Computed values

formula	space group	method	result
NiTeSe	P3m1	DFT-LDA	unit cell volume 56.82 Å³; number of formula units Z 1
La2Pd5Cu5	Cmmm	DFT (r2SCAN)	unit cell volume 406.1 Å³; number of atoms in the cell 24
Li4MgSe3	Imm2	hybrid DFT (HSE06)	unit cell volume (Z = 2) 328.0 Å³
Sc2Al2C2Ge	R3m	SevenNet-0 (machine-learned potential)	unit cell volume (hexagonal axes) 342.1 Å³; number of formula units Z 3